compound; space group; functional; remark; result
Ca2PtGa3; P63/mmc; r2SCAN; -; "mean Bader basin volume (Ca) 13.7 Å³; mean Bader basin volume (Pt) 27.0 Å³; mean Bader basin volume (Ga) 20.2 Å³"
(0 0 1) MgPt4P surface; P4/mmm; r2SCAN; -; work function 4.70 eV
Ta3Ir3Ge2Si; P-62m; PET-OMat-S (machine-learned potential); without LO-TO splitting; highest zone-center phonon 386 cm-1
AgMn2InTe4; I-42m; r2SCAN+rVV10; -; "calculated least direct gap 1.64 eV; calculated band gap with spin-orbit coupling 1.32 eV"